When 3R-CaGe2 (R-3m) is calculated with r2SCAN, the interband ε2 (0.5 eV) is 0.04, the interband ε2 (0.75 eV) is 0.58, the interband ε2 (1 eV) is 2.0, the interband ε2 (1.25 eV) is 4.0, the interband ε2 (1.5 eV) is 5.1 and the interband ε2 (2 eV) is 12.
We ran r2SCAN+rVV10 on Cs2HgOH (P21/m) and found that its interband ε2 (3 eV) is 0.58 and its interband ε2 (5 eV) is 3.0.
When LuMgAu2 (Fm-3m) is calculated with r2SCAN, the interband ε2 (0.5 eV) is 95, the interband ε2 (0.75 eV) is 42, the interband ε2 (1 eV) is 14, the interband ε2 (1.25 eV) is 6.9, the interband ε2 (1.5 eV) is 4.8 and the interband ε2 (2 eV) is 3.8.
We ran r2SCAN on CaTi3Bi4 (Fmmm) and found that its interband ε2 (0.5 eV) is 14, its interband ε2 (0.75 eV) is 18, its interband ε2 (1 eV) is 31, its interband ε2 (1.25 eV) is 37, its interband ε2 (1.5 eV) is 30 and its interband ε2 (2 eV) is 20.
When Ni4Rh (I4/mmm) is calculated with r2SCAN, the interband ε2 (0.5 eV) is 63, the interband ε2 (0.75 eV) is 53, the interband ε2 (1 eV) is 49, the interband ε2 (1.25 eV) is 42, the interband ε2 (1.5 eV) is 33 and the interband ε2 (2 eV) is 23.
When Hf3P2 (Pnma) is calculated with r2SCAN, the interband ε2 (3 eV) is 12 and the interband ε2 (5 eV) is 10.
We ran r2SCAN on Sr2RhPt3In4 (P-4m2) and found that its interband ε2 (3 eV) is 7.2 and its interband ε2 (5 eV) is 5.6.
We ran r2SCAN on ScAuSi (P-6m2) and found that its interband ε2 (0.5 eV) is 0.91, its interband ε2 (0.75 eV) is 7.2, its interband ε2 (1 eV) is 20, its interband ε2 (1.25 eV) is 29, its interband ε2 (1.5 eV) is 41 and its interband ε2 (2 eV) is 17.
When NdIr2Si2 (P4/nmm) is calculated with r2SCAN, the interband ε2 (0.5 eV) is 40, the interband ε2 (0.75 eV) is 33, the interband ε2 (1 eV) is 34, the interband ε2 (1.25 eV) is 26, the interband ε2 (1.5 eV) is 19 and the interband ε2 (2 eV) is 14.
When ordered SrGe0.5Si0.5 (Amm2) is calculated with r2SCAN, the interband ε2 (0.5 eV) is 11, the interband ε2 (0.75 eV) is 11, the interband ε2 (1 eV) is 11, the interband ε2 (1.25 eV) is 5.1, the interband ε2 (1.5 eV) is 5.1 and the interband ε2 (2 eV) is 7.8.
We ran r2SCAN on Ca2IrAuN (P4/mmm) and found that its interband ε2 (0.5 eV) is 11, its interband ε2 (0.75 eV) is 5.4, its interband ε2 (1 eV) is 8.2, its interband ε2 (1.25 eV) is 20, its interband ε2 (1.5 eV) is 21 and its interband ε2 (2 eV) is 12.
We ran r2SCAN+rVV10 on HgH (Fddd) and found that its interband ε2 (0.5 eV) is 0.10, its interband ε2 (0.75 eV) is 0.17, its interband ε2 (1 eV) is 2.7, its interband ε2 (1.25 eV) is 14, its interband ε2 (1.5 eV) is 17 and its interband ε2 (2 eV) is 19.
When Y2RhSb (P21/m) is calculated with r2SCAN, the interband ε2 (3 eV) is 12 and the interband ε2 (5 eV) is 9.2.
When Ca3Au4Zn7 (C2/m) is calculated with r2SCAN, the interband ε2 (0.5 eV) is 110, the interband ε2 (0.75 eV) is 63, the interband ε2 (1 eV) is 50, the interband ε2 (1.25 eV) is 33, the interband ε2 (1.5 eV) is 25 and the interband ε2 (2 eV) is 14.
We ran r2SCAN on Hf2AuC (P63/mmc) and found that its interband ε2 (3 eV) is 12 and its interband ε2 (5 eV) is 6.9.
When Sc2InSi (Amm2) is calculated with r2SCAN, the interband ε2 (3 eV) is 11 and the interband ε2 (5 eV) is 11.
When Zr3CSbN (P-3m1) is calculated with r2SCAN, the interband ε2 (3 eV) is 9.5 and the interband ε2 (5 eV) is 8.9.
When Ni2RhZnN (P4/mmm) is calculated with r2SCAN, the interband ε2 (0.5 eV) is 21, the interband ε2 (0.75 eV) is 41, the interband ε2 (1 eV) is 24, the interband ε2 (1.25 eV) is 23, the interband ε2 (1.5 eV) is 14 and the interband ε2 (2 eV) is 13.
We ran r2SCAN on CaZnSn (Pnma) and found that its interband ε2 (3 eV) is 19 and its interband ε2 (5 eV) is 5.1.
When Ta6NbRh (Amm2) is calculated with r2SCAN, the interband ε2 (3 eV) is 16 and the interband ε2 (5 eV) is 14.
When Sc2Pd5Pt (Pbam) is calculated with r2SCAN, the interband ε2 (3 eV) is 14 and the interband ε2 (5 eV) is 7.6.
When ZrNb4Mo (C2/m) is calculated with r2SCAN, the interband ε2 (0.5 eV) is 163, the interband ε2 (0.75 eV) is 79, the interband ε2 (1 eV) is 43, the interband ε2 (1.25 eV) is 31, the interband ε2 (1.5 eV) is 24 and the interband ε2 (2 eV) is 21.
We ran r2SCAN on ZrPt2 (I4/mmm) and found that its interband ε2 (0.5 eV) is 24, its interband ε2 (0.75 eV) is 20, its interband ε2 (1 eV) is 22, its interband ε2 (1.25 eV) is 26, its interband ε2 (1.5 eV) is 21 and its interband ε2 (2 eV) is 12.
When La3Ir2Cu3 (Cmcm) is calculated with r2SCAN, the interband ε2 (3 eV) is 14 and the interband ε2 (5 eV) is 6.6.